Calculated properties

Within PET-MAD-S 1.6 (machine-learned potential), hexagonal MoIr (space group P-6m2, No. 187) is found to have a volume of the conventional unit cell of 29.69 Å³ and a number of formula units Z of 1.
cubic Mg3ZnTe4 (space group P-43m, No. 215) was studied in r2SCAN+rVV10, where its volume of the conventional unit cell equals 256.5 Å³, its number of formula units Z equals 1 and its volume per atom equals 32.06 Å³.
Within PBEsol, rhombohedral HfNbCN (space group R3m, No. 160) is found to have a volume of the conventional unit cell (hexagonal axes) of 135.4 Å³ and a number of formula units Z of 3.
Within r²SCAN, tetragonal CaLaC4 (space group P4/mmm, No. 123) is found to have a volume of the conventional unit cell of 99.54 Å³ and a number of formula units Z of 1.
triclinic KLiBe2F6 (space group P1, No. 1) was studied in r2SCAN+rVV10, where its volume of the conventional unit cell (10 atoms) equals 121.5 Å³.
Within PET-OMat-S (machine-learned potential), Cd4SeSTe2 (space group Pm) is found to have a volume of the conventional unit cell of 256.3 Å³, a number of atoms in the cell of 8 and a volume per atom of 32.04 Å³.
Within WC, cubic ZrSiO4 (space group F-43m, No. 216) is found to have a volume of the conventional unit cell (Z = 4) of 560.5 Å³ and a volume per atom of 23.36 Å³.
cubic Be4B6O12S (space group I-43m, No. 217) was studied in r²SCAN, where its volume of the conventional unit cell (Z = 2) equals 367.1 Å³.
Within r²SCAN, trigonal Al3NPAs (space group P3m1, No. 156) is found to have a volume of the conventional unit cell (6 atoms) of 105.4 Å³ and a volume per atom of 17.57 Å³.
Within HSEsol, tetragonal Bi3O2S3 (space group I4/mmm, No. 139) is found to have a volume of the conventional unit cell of 642.2 Å³ and a number of formula units Z of 4.
Within PET-OMAD-S (machine-learned potential), tetragonal PdAg3 (space group I4/mmm, No. 139) is found to have a volume of the conventional unit cell (Z = 2) of 128.1 Å³ and a volume per atom of 16.02 Å³.
Within r²SCAN, monoclinic Cu5O(PO4)3 (space group P21/m, No. 11) is found to have a volume of the conventional unit cell (Z = 2) of 487.2 Å³.
Within SevenNet-0 (machine-learned potential), monoclinic Ni2Ga2Si (space group C2/m, No. 12) is found to have a volume of the conventional unit cell (Z = 2) of 134.0 Å³.
C15 ZrCr2 (space group Fd-3m) was studied in rev-vdW-DF2, where its volume of the conventional unit cell (Z = 8) equals 356.4 Å³ and its volume per atom equals 14.85 Å³.
cubic YPtSn (space group F-43m, No. 216) was studied in PBEsol, where its volume of the conventional unit cell equals 283.1 Å³ and its number of formula units Z equals 4.
Within r2SCAN+rVV10, monoclinic Cu2HgSnSe3S (space group Cm, No. 8) is found to have a volume of the conventional unit cell of 374.9 Å³ and a number of atoms in the cell of 16.
Within HSE06, rhombohedral In3AlAs4 (space group R3m, No. 160) is found to have a volume of the conventional unit cell (hexagonal axes) of 648.8 Å³, a number of formula units Z of 3 and a volume per atom of 27.03 Å³.
Within PBE, cubic LiMnGe (space group F-43m, No. 216) is found to have a volume of the conventional unit cell of 209.8 Å³ and a number of atoms in the cell of 12.
monoclinic Mn2TiSe4 (space group Cm, No. 8) was studied in PBEsol, where its volume of the conventional unit cell equals 250.6 Å³, its number of atoms in the cell equals 14 and its volume per atom equals 17.90 Å³.
Within r²SCAN, tetragonal SiO2 (space group I-42d, No. 122) is found to have a volume of the conventional unit cell (Z = 4) of 179.3 Å³.
rhombohedral CaBi2S4 (space group R-3m, No. 166) was studied in r2SCAN+rVV10+SOC, where its volume of the conventional unit cell (hexagonal axes) equals 531.8 Å³, its number of atoms in the cell equals 21 and its volume per atom equals 25.32 Å³.
tetragonal Li2PbGeSe4 (space group I-42m, No. 121) was studied in AM05, where its volume of the conventional unit cell (16 atoms) equals 376.2 Å³.
CsAu2P (space group Cmcm) was studied in r²SCAN, where its volume of the conventional unit cell (16 atoms) equals 505.5 Å³.
triclinic Ba4Sr4Y4Al3SiO17N2F (space group P1, No. 1) was studied in r²SCAN, where its volume of the conventional unit cell equals 1014 Å³ and its number of formula units Z equals 2.